DFT results

crystal	space group	theory	remark	energy of formation [eV/atom]
hafnium palladium silicide Hf₂Pd₃Si₄	P3̄m1	vdW-DF-C09	doubtful: it includes the strain energy of another functional's geometry	-0.27